First-principles data

* InOsO4 (P21/c): r2SCAN ΔEf -1.42 eV per atom
* MgIrZn (#38): OFR2 (remark: doubtful: it includes the strain energy of another functional's geometry) ΔEf -0.32 eV per atom
* Tm2S3 (thulium(III) sulfide) (#62): r²SCAN+rVV10 ΔEf -2.42 eV per atom
* V2NiPd5 (I4/mmm): SevenNet-l3i5 (machine-learned potential) ΔEf -0.19 eV per atom
* Cs2NaInI6 (#225): r²SCAN+rVV10 ΔEf -1.26 eV per atom
* La5Co (#12): r2SCAN ΔEf 0.05 eV per atom
* TiV2NiSi2 (#166): TM (remark: doubtful: it includes the strain energy of another functional's geometry) ΔEf -0.04 eV per atom
* Cu3VSe4 (copper vanadium selenide) (#44): BEEF-vdW (remark: doubtful: it includes the strain energy of another functional's geometry) ΔEf -0.31 eV per atom
* Pd2SiSe4 (#87): rev-vdW-DF2 ΔEf -0.36 eV per atom
* Ca3ZnIn2 (Cmmm): r2SCAN ΔEf -0.46 eV per atom
* ScZr2N3 (#12): r2SCAN ΔEf -2.05 eV per atom
* TiVGe4 (#22): r2SCAN ΔEf -0.25 eV per atom
* Nb2V4Mo3 (#12): r2SCAN ΔEf -0.05 eV per atom
* MgAg6Ga8 (R-3): r2SCAN ΔEf 0.02 eV per atom
* Sc2CrH6 (#225): r2SCAN ΔEf -0.52 eV per atom
* Zn2TaN3 (Cmc21): r2SCAN ΔEf -0.69 eV per atom